First-principles data

formula; functional; unit cell volume [Å³]; number of formula units Z
tausonite (TiSrO3); DFT-r2SCAN; 59.93; 1